Crystal, Symmetry, System, Theory, Remark, Result, observed
Ti4In3, "P6/mmm, #191", -, PET-MAD-S 1.6 (machine-learned potential), -, Hill-averaged shear modulus GH 81.53 GPa; Hill-averaged Young's modulus 194.9 GPa; C11 213.4 GPa; C12 68.32 GPa; C13 47.44 GPa; C33 206.7 GPa, -
ordered Sc2BiSb0.5As0.5, "P2/m, #10", -, r2SCAN+rVV10, -, C_abs/V of a small sphere in water (400–700 nm) 11 μm²/μm³; C_abs/V of a small sphere in water (700–1350 nm) 4.9 μm²/μm³, -
"AlxGa1−xSb (x = 0.375)/InxGa1−xSb (x = 0.0625), pseudomorphic on GaSb(001)", -, -, HSE06 with spin–orbit coupling, -, band offset CBM(second layer) − CBM(first layer) -0.371 eV; band offset VBM(first layer) − VBM(second layer) -0.188 eV; calculated Eg(first layer) 1.06 eV; calculated Eg(second layer) 0.499 eV, -
Cd5H2F12 (001), "C2/m, #12", -, r2SCAN+rVV10, -, surface semilocal ionization energy 9.76 eV; surface electron affinity at the semilocal level 5.78 eV, -
La2IrGe3, P6/mmm, -, DFT (r2SCAN), -, density of states at the Fermi level with spin-orbit coupling 0.44 per eV per atom, -
Sc3AgO, Pm-3m, -, DFT (r2SCAN), -, Bader volume averaged over Sc sites 12.2 Å^3; Bader volume averaged over Ag sites 36.0 Å^3; Bader volume averaged over O sites 11.9 Å^3, -
Ce2NCl3, "Ibam, #72", -, r2SCAN+U, -, total magnetic moment per atom 0.00 μB per atom, -
NaScS2, "R-3m, #166", -, DFT (r2SCAN), -, αe 1.78; e⁻ polaron binding energy 81 meV; electron effective mass including polaronic renormalisation 1.1 mₑ; dimensionless Fröhlich hole–phonon coupling constant 1.74; binding energy E_pol of a hole polaron 78 meV; effective mass of the hole polaron 1.1 mₑ, -
SrLa2AlO, "P4/mmm, #123", -, r2SCAN+rVV10, -, absolute value of eQV_zz/h at the lanthanum nucleus 55.1 MHz; highest zero-field quadrupole resonance frequency of the La nuclei 11.8 MHz; EFG tensor eigenvalue Vzz for Al 0.13 ×10²¹ V/m²; asymmetry parameter η of the Al EFG tensor 0.00; absolute value of eQV_zz/h at the aluminum nucleus 0.464 MHz; highest zero-field quadrupole resonance frequency of the Al nuclei 0.139 MHz, -
CaRu3B2, "P6/mmm, #191", -, DFT (r2SCAN), -, average spin moment per Ru atom including induced moments 0.55 Bohr magnetons, -
C10H8CuN2O6PV, P-1, -, hybrid DFT (HSE06), -, largest sphere-integrated Cu moment magnitude 0.75 Bohr magnetons, -
CaSnN2, "R-3m, #166", holes, r2SCAN with spin–orbit coupling, -, thermoelectric power at 900 K and a carrier density of 1e+18 cm⁻³ 839 uV/K; thermoelectric power at 900 K and a carrier density of 1e+19 cm⁻³ 641 uV/K; thermoelectric power at 900 K and a carrier density of 1e+20 cm⁻³ 443 uV/K; thermoelectric power at 900 K and a carrier density of 1e+21 cm⁻³ 250 uV/K, -
Na2S2O7, "P-1, #2", -, DFT (r2SCAN), -, E_hull 0.0 meV atom⁻¹; cohesive energy 4.29 eV per atom; mass per unit volume 2.64 g/cm3, density = 2.658 g/cm³
amorphous Na2Si2O5, -, "Fe on Si's site, mean over sites", hybrid DFT (HSE06), this method failed its lab check; a learned potential made the glass; HSE06 spreads holes too much in silica, Hubbard correlation energy U_eff of the center with charge -1 2.67 eV, -
LaHfCu, P4/nmm, -, DFT (r2SCAN), -, density of states at the Fermi level with spin-orbit coupling 0.89 per eV per atom; cohesive energy including spin-orbit coupling 4.66 eV per atom, -
Sc(0001)–tetragonal zirconia-structured HfO2(101) interface, -, -, r2SCAN+rVV10, this method failed its lab check, ideal work of separation (W_sep) 2.17 J m-2; work of adhesion (capped at twice the metal surface energy) 2.17 J m-2; Young contact angle θY 63 deg, -